Calculations on a neutral silicon vacancy in ordered Ge0.5Si0.5S2 (I-4) (Si-rich) with r2SCAN meta-GGA yield a change in total magnetic moment of 0.0 μ_B.

Calculations on a neutral tellurium vacancy in ordered Hg0.25Cd0.75Te (P-43m) (Te-rich) with r2SCAN+rVV10 (remark: ends as Hg on Te's site beside a vacancy of Hg) yield a change in total magnetic moment of 0.0 μ_B.

With r2SCAN+U, we obtain for a neutral calcium vacancy in CaTi4O8 (P-1) (Ca-rich) a change in total magnetic moment of 0.0 μ_B.

With r2SCAN+U, we obtain for a neutral oxygen vacancy in SrCrSi4O10 (P4/ncc) (site 8f at 0.54 0.46 0.25, O-rich) a change in total magnetic moment of 0.0 μ_B.

With r2SCAN+U+rVV10, we obtain for a neutral cobalt vacancy in Cs3CoBr5 (I4/mcm) (Co-rich) a change in total magnetic moment of -1 μ_B.

With r2SCAN meta-GGA, we obtain for a neutral barium vacancy in fresnoite (Ba2TiSi2O8) (Ba-rich) a change in total magnetic moment of 0.0 μ_B.

Calculations on a neutral zirconium vacancy in CaZrGeO5 (P-1) (site 1b at 0 0 0.5, Zr-rich) with r2SCAN meta-GGA yield a change in total magnetic moment of 0.0 μ_B.

Calculations on a neutral hydrogen vacancy in Ni(VO)2(PO4)2·4H2O (I4/m) (H-rich) with r2SCAN+U yield a change in total magnetic moment of -1 μ_B.

With r2SCAN meta-GGA, we obtain for a neutral gallium vacancy in D03 Fe3Ga (Ga-rich) (remark: Another defect let the crystal relax to a form that is 8 meV per atom lower, so the crystal may be unstable, though in a metal so small a gain may come from the sampling of k-points) a change in total magnetic moment of -0.1 μ_B.

With r2SCAN meta-GGA, we obtain for a neutral silicon vacancy in ordered Mg0.5Zn0.5SiAs2 (I-4) (site 2b at 0 0 0.5, Si-rich) (remark: ends as As on Si's site beside a vacancy of As) a change in total magnetic moment of 0.0 μ_B.

With r2SCAN meta-GGA, we obtain for a neutral zinc vacancy in CaZnSi3O8 (P-1) (Zn-rich) a change in total magnetic moment of 0.0 μ_B.

Calculations on a neutral Cr vacancy in CrF3 (R-3c) (Cr-rich) with r2SCAN+U yield a change in total magnetic moment of 0.0 μ_B.

With r2SCAN meta-GGA, we obtain for a neutral tin vacancy in ordered BeSnAs1.5P0.5 (C2) (Sn-rich) (remark: ends as As on Sn's site beside a vacancy of As) a change in total magnetic moment of 0.0 μ_B.